With r²SCAN, we obtain for AlSc3Zn (#63) a mean field temperature of 486 K, a Curie Weiss temperature of 486 K and a magnon bandwidth of 708 meV.
Calculations on Ge4LaNi2Sr (#38) with r²SCAN (remark: metallic, and in good metals electrons carry most of the heat) yield a bulk over shear modulus of 1.74, a longitudinal sound speed of 4.82 km/s, a transverse sound speed of 2.75 km/s, a mean sound speed of 3.06 km/s, a Debye temperature of 338 K and a minimum lattice thermal conductivity of 0.79 W/(m K).
Calculations on Ho2O7Ti2 (#227) with r²SCAN yield a mean electron mass of 1.30 electron masses.
Calculations on Sb2Se2Te (#166) with r2SCAN+rVV10 yield a lowest optical phonon at the zone centre (negative if imaginary) of 48.17 cm⁻¹.
Calculations on double perovskite O6SbSr2Tm (temp. 600 K) with r²SCAN yield a lattice thermal conductivity of 2.0 W/(m K), an isotopically pure lattice thermal conductivity of 2.0 W/(m K), a lattice thermal conductivity in 100 nm grains of 1.7 W/(m K), a lattice thermal diffusivity of 0.72 mm²/s, an isochoric heat capacity of 2.83 MJ/(m³ K) and a heat capacity weighted anharmonic linewidth percent of frequency of 5.5.
Calculations on F12Hg3K4Na (#229) with r²SCAN yield a net spin moment (with spin-orbit coupling) of 0.26 μB per formula unit.
With r²SCAN, we obtain for AuCoS2 (#166) (temp. 600 K) a lattice thermal conductivity (a) of 15 W/(m K), a lattice thermal conductivity (b) of 15 W/(m K) and a lattice thermal conductivity (c) of 11 W/(m K).
Calculations on Nb2Te3 (#12) (temp. 600 K) with r2SCAN+rVV10 yield a median speed (heat carriers along the worst direction) of 0.92 km/s and a median lifetime (heat carriers along the worst direction) of 4.5 ps.
Calculations on CsF12Tl2V3 (#166) with r2SCAN+U yield a net moment of 0.3 μB per atom.
Calculations on Mg6Sn6Sr (#71) with r²SCAN yield an interband ε2 (0.5 eV) of 81, an interband ε2 (0.75 eV) of 47, an interband ε2 (1 eV) of 37, an interband ε2 (1.25 eV) of 30, an interband ε2 (1.5 eV) of 30 and an interband ε2 (2 eV) of 33.
With r²SCAN, we obtain for Co6MoV (#187) a resistivity times mean free path along worst axis of 31.4 ×10⁻¹⁶ Ω m² and a spin polarisation of current of -45 %.
With r2SCAN+rVV10, we obtain for B3InN2P2 (#25) (+1.5% equibiaxial strain in (010)) a longest distance from N to its first shell of neighbours of 1.713 Å and a strain normal to the (010) plane of -0.192 %.